ScInN2 (P4/mmm); PBE; cell volume 49.37 Å³; number of atoms in the cell 4
C18H22N2O4 (P-1); r2SCAN+rVV10; cell volume 385.9 Å³; number of formula units Z 1